According to HSE06, γ-CuTi-type TiAg has a lowest optical phonon at the zone centre (negative if imaginary) of 88.26 cm⁻¹.